Compound  Symmetry  Functional  Minimum first-shell distance around Mo [Å]  Longest center-to-vertex distance in the Mo coordination polyhedron [Å]
Re2MoTe6  C2/m, monoclinic  r2SCAN+rVV10  2.753  3.462